Calculated properties

crystal & symmetry & functional & average volume per atom [Å^3/atom] \\
\hline
Ir2Zr7B10 & Cmmm & r²SCAN & 12 \\
Ga2AgNb & P4/mmm & r²SCAN & 16 \\